Calculated properties

Q: What does r2SCAN meta-GGA give for Hf5Te4 (I4/m)?
A: The unit cell volume is 433.9 Å³ and the number of formula units Z is 2.

Q: What does r2SCAN+rVV10 give for nickel digermanide (No. 225)?
A: The unit cell volume is 181.6 Å³, the number of atoms in the cell is 12 and the volume per atom is 15.13 Å³.

Task: estimate the r2SCAN meta-GGA result for Fe₅Ge₂B (No. 140).
Answer: unit cell volume 361.9 Å³ and number of atoms in the cell 32

Q: What does DFT (PBEsol) give for La₂SnN₂Se₂ (No. 139)?
A: The unit cell volume (Z = 2) is 272.0 Å³.